A missing oxygen atom in cubic perovskite strontium germanate was studied in DD-RSH-CAM (remark: further charges may be stable; The perfect crystal gains by a distortion that a defect or a carrier set off in another calculation, so it is probably unstable at 0 K, and these numbers are for the undistorted form), where its (+1/+2) level relative to the valence band maximum equals 3.21 eV, its (+1/+2) level's depth below the conduction band minimum equals 0.02 eV, its (0/+1) level relative to the valence band maximum equals 3.23 eV and its (0/+1) level's depth below the conduction band minimum equals 0.00 eV.
Fluorine substituting for selenium in chalcopyrite AGSe (I-42d) was studied in HSE06 (remark: further charges may be stable), where its (-1/+1) level relative to the valence band maximum equals 1.34 eV and its (-1/+1) level's depth below the conduction band minimum equals 0.06 eV.
Within r2SCAN, zirconium substituting for silicon in amorphous HfSiO4 (arithmetic mean over sites) (remark: the same calculation in HSE06 failed its lab check; a learned potential made the glass) is found to have a (0/+1) level relative to the valence band maximum of 0.03 eV and a (-1/0) level relative to the valence band maximum of 4.52 eV.
Te on Cd's site in Cd2TeSe (I-42d) was studied in r²SCAN+rVV10 with HSE06 band edges, where its (+1/+2) level relative to the valence band maximum equals 0.18 eV, its (+1/+2) level's depth below the conduction band minimum equals 1.29 eV, its (0/+1) level relative to the valence band maximum equals 0.61 eV, its (0/+1) level's depth below the conduction band minimum equals 0.85 eV, its (-1/0) level relative to the valence band maximum equals 1.37 eV and its (-1/0) level's depth below the conduction band minimum equals 0.10 eV.
Within HSE06, Cl on O's site in ZnO (P63mc) (site 2b at 1/3 2/3 0.29) is found to have a (0/+1) level relative to the valence band maximum of 2.41 eV and a (0/+1) level's depth below the conduction band minimum of 0.03 eV.
Within HSE06, a platinum interstitial in amorphous SiN1.333 (arithmetic mean over sites) (remark: this method failed its lab check in oxides; a learned potential made the glass) is found to have a (+1/+2) level relative to the valence band maximum of 0.89 eV, a (+1/+2) level's depth below the conduction band minimum of 3.32 eV, a (0/+1) level relative to the valence band maximum of 0.88 eV, a (0/+1) level's depth below the conduction band minimum of 3.33 eV, a (-1/0) level relative to the valence band maximum of 3.30 eV and a (-1/0) level's depth below the conduction band minimum of 0.91 eV.
Within r²SCAN+rVV10 with HSE06 band edges, Si on N's site in C17H16N2 (P-1) (site 2i at 0.17 0.87 0.19) is found to have a (0/+1) level relative to the valence band maximum of 0.54 eV, a (0/+1) level's depth below the conduction band minimum of 3.04 eV, a (-1/0) level relative to the valence band maximum of 2.35 eV and a (-1/0) level's depth below the conduction band minimum of 1.23 eV.
Within DD-RSH-CAM, a missing nitrogen atom in Mo2Sr5N7 (P-1) (Wyckoff position 2i (0.47, 0.35, 0.42)) (remark: further charges may be stable) is found to have a (0/+1) level relative to the valence band maximum of 2.10 eV and a (0/+1) level's depth below the conduction band minimum of 0.56 eV.